Simulation summary

| Compound | Space group | System | Method | Remark | Result |
|---|---|---|---|---|---|
| rhombohedral CrAlO3 | R-3 | - | r²SCAN+U | - | formation enthalpy -2.87 eV per atom |
| orthorhombic SrGa2S4 (strontium thiogallate) | Cccm | T/K = 300 | DFT (r2SCAN) | - | intragrain lattice thermal conductivity along a for a grain size of 100 nm 4.6 W/m·K; b-axis κ_ph within one 100 nm crystallite 1.7 W/m·K; single-grain lattice thermal conductivity κ_l (c axis, 100 nm grain) 1.6 W/m·K |
| monoclinic CaS2 (calcium disulfide) | C2/c | - | PET-OMat-S (machine-learned potential) | - | average volume per atom 22.8 Å³/atom |
| orthorhombic Y2S3 (yttrium sulfide) | Pnma | holes in the valence band | HSE06 with spin–orbit coupling | - | Seebeck coefficient at 300 K and a carrier concentration of 1e+18 cm⁻³ 463 uV/K; Seebeck coefficient at 300 K and a carrier concentration of 1e+19 cm⁻³ 271 uV/K; Seebeck coefficient at 300 K and a carrier concentration of 1e+20 cm⁻³ 124 uV/K |
| tetragonal SmOBr (samarium oxybromide) | P4/nmm | - | r²SCAN+rVV10 | - | single-crystal elastic constant C11 151 GPa; single-crystal elastic constant C12 44.1 GPa; single-crystal elastic constant C13 29.7 GPa; single-crystal elastic constant C33 21.4 GPa; single-crystal elastic constant C44 29.4 GPa; single-crystal elastic constant C66 57.8 GPa |
| orthorhombic InAg2BaGe | Imm2 | - | DFT (r2SCAN) | - | reflectance at a wavelength of 450 nm 54 %; reflectance at a wavelength of 550 nm 53 %; reflectance at a wavelength of 633 nm 48 %; reflectance at a wavelength of 650 nm 48 % |
| VN(100)/Mg2Ge(110) stack | - | - | r²SCAN+rVV10 with HSE06 band edges | this method failed a lab check: a barrier's change between two metals on one substrate | n-SBH 0.22 eV; p-SBH 0.20 eV |
| tetragonal CuPdMn2N | P4/mmm | - | r²SCAN with spin–orbit coupling | - | copper orbital moment m_orb for S ∥ c 0.005 Bohr magnetons; local orbital moment on Cu for spin quantisation along the a axis 0.000 Bohr magnetons |